Simulation summary

DFT (LDA) gives the SrCa<sub>2</sub>Be<sub>2</sub>ZnSi<sub>3</sub>(101) surface (space group Cmcm, orthorhombic) a work function Φ of 3.57 eV.

DFT-r2SCAN gives Ta7Ir6 (space group R-3m) a worst-axis ρ<sub>0λ</sub> of 22.6 ×10⁻¹⁶ Ω m².